DFT results

compound & space group & functional & calculated band gap (including any spin-orbit correction) minus the self-trapped hole level depth [eV] \\
\hline
Cs$_{2}$SH$_{2}$Se & #84 & derived from HSE06, and from the study of self-trapping (r²SCAN+rVV10, with the carrier's self-interaction removed), with any spin-orbit correction & 2.54 \\